Calculated properties

Calculations on BiSbTe3 (space group C2/m, #12) with PBE+D3(BJ) yield a unit-cell volume of 651.3 Å³ and a number of formula units Z of 4.
With r2SCAN+SOC, we obtain for SnSi11 (space group P3m1, #156) a conventional cell volume of 254.7 Å³ and a number of atoms in the cell of 12.
Calculations on RuPtNiSi6 (space group Imm2, #44) with DFT-PBEsol yield a conventional cell volume of 261.3 Å³ and a number of formula units Z of 2.
Calculations on ZrB12 (space group Fm-3m) with vdW-DF2 yield a unit-cell volume (52 atoms) of 415.0 Å³.
With DFT-PBEsol, we obtain for ZrTi4N5 (space group Immm, #71) a volume of the conventional unit cell of 197.1 Å³ and a number of formula units Z of 2.
Calculations on InRhPdZn (space group F-43m, #216) with r2SCAN+rVV10 yield a volume of the unit cell of 241.7 Å³ and a number of atoms in the cell of 16.
With DFT-r2SCAN, we obtain for Ra2InPaO6 (space group P-3m1, #164) a unit-cell volume (30 atoms) of 513.9 Å³.
With DFT-PBEsol, we obtain for Ba2TiSnO6 (space group P4/mmm, #123) a unit cell volume (10 atoms) of 133.1 Å³ and a volume per atom of 13.31 Å³.
Calculations on CoAgCu2 (space group P3m1, #156) with DFT-r2SCAN yield a volume of the unit cell of 52.00 Å³ and a number of formula units Z of 1.
Calculations on MgSc2SnO6 (space group R3, #146) with SCAN+rVV10 yield a unit cell volume (hexagonal axes) of 342.7 Å³, a number of formula units Z of 3 and a volume per atom of 11.42 Å³.
With r2SCAN+rVV10, we obtain for Cs7Pb2Bi3Sb6 (space group R3m, #160) a unit-cell volume (hexagonal axes, 54 atoms) of 2155 Å³.
With DFT-PBEsol, we obtain for KLaSn2O6 (space group Imm2, #44) a unit cell volume of 265.3 Å³ and a number of formula units Z of 2.